We ran r2SCAN meta-GGA on a Ca₃Ir₃Zn(010) slab (space group #63) (outermost layer 2 Ca, subsurface Ir) and found that its surface energy is 0.89 J/m2.

We ran r2SCAN+rVV10 with HSE06 band edges on the Tl₂BeF₄(001)/trigonal Si₃N₄(101̄0) heterojunction and found that its valence offset (film less substrate) is -0.43 eV and its conduction offset (film less substrate) is -1.51 eV.

When the V_Ge defect in Ga₂GeSe (space group #122) is calculated with r2SCAN with HSE06 band edges (remark: further charges may be stable), the zero phonon line (hole capture at charge -1) is 0.72 eV, the relaxation energy (hole capture at charge -1) is 0.33 eV, the mean phonon energy (hole capture at charge -1) is 8 meV, the lower bound on the Huang Rhys factor (hole capture at charge -1) is 39.4, the classical barrier to nonradiative capture (hole capture at charge -1) is 0.12 eV and the emission peak if radiative (hole capture at charge -1) is 0.40 eV.

When Na₇U₅Si₄O₂₄ (space group #2) is calculated with r2SCAN+U, the net spin moment (with spin-orbit coupling) is 0.94 μB per formula unit.

When Fe₂IrRh₆ (space group #12) is calculated with BEEF-vdW, the density of states within about 0.2 eV of the Fermi level is 1.244 states/eV per atom, the spin polarisation near the Fermi level is 21.05 % and the largest spin moment on one atom is 2.723 μB.

We ran r2SCAN+U+rVV10 on CsCr2Cl6 (space group P-31m) and found that its mean electron effective mass is 12.00 m_e.

We ran r2SCAN meta-GGA on La₄CoAu (space group #15) and found that its mean Bader basin volume (La) is 29.6 Å³, its mean Bader basin volume (Co) is 28.4 Å³ and its mean Bader basin volume (Au) is 39.7 Å³.

When Cd₃Cu (space group #25) is calculated with DFT (PBEsol), the lowest optical phonon at the zone centre (negative if imaginary) is 58.16 cm⁻¹.

When Na₆CdBr₆Cl₂ (space group #225) is calculated with r2SCAN+rVV10, the energy above hull is 9 meV/atom, the cohesive energy is 3.04 eV/atom and the density is 3.44 g/cm³.

We ran HSE06 hybrid DFT on Sr₆YGa(BO₃)₆ (space group #148) and found that its calculated least direct gap is 6.60 eV and its calculated band gap with spin-orbit coupling is 6.53 eV.

We ran r2SCAN+rVV10 shifted to the HSE06 gap on Rb₂LiGaBi₂ (space group #72) and found that its calculated onset above band gap is 0.32 eV, its onset of direct absorption at 10 per μm is 1.44 eV, its direct absorption at 589 nm is 28 per μm and its efficiency of an ideal solar cell 0.5 μm thick by direct absorption is 20.9 %.

When Ca₃Al₂Sb₄ (space group #58) is calculated with r2SCAN+rVV10, the bulk over shear modulus is 1.60, the longitudinal sound speed is 4.36 km/s, the transverse sound speed is 2.55 km/s, the mean sound speed is 2.82 km/s, the Debye temperature is 274 K and the minimum lattice thermal conductivity is 0.56 W/(m K).

We ran HSE06 with spin–orbit coupling on p-type carriers in GeAs₂Te₄ (space group #166) and found that its Seebeck coefficient at 900 K (doping 1e+20 per cm³) is 239 μV/K and its Seebeck coefficient at 900 K (doping 1e+21 per cm³) is 102 μV/K.

Experimentally, Fe3Co (phase not stated) has a saturation magnetisation of 2.504 T (298 K). We ran r2SCAN with spin–orbit coupling on Fe₃Co (space group #123) and found that its magnetic anisotropy constant is 0.34 MJ/m³, its magnetic anisotropy energy is 0.024 meV per magnetic atom, its magnetic anisotropy field is 0.34 T, its magnetic hardness parameter is 0.26, its bound on the energy product is 587 kJ/m³ and its spin magnetisation is 2.49 T.

When P2/c ZnWO4(110) on Pm-3m BaSnO3(110) is calculated with r2SCAN+rVV10 with HSE06 band edges, the valence offset (film less substrate) is -0.289 eV and the conduction offset (film less substrate) is 1.47 eV.

When Sr2Zn4In3Sn (space group P-4m2) is calculated with r2SCAN meta-GGA, the mean Bader basin volume (Sr) is 20.7 Å³, the mean Bader basin volume (Zn) is 21.2 Å³, the mean Bader basin volume (In) is 28.1 Å³ and the mean Bader basin volume (Sn) is 29.8 Å³.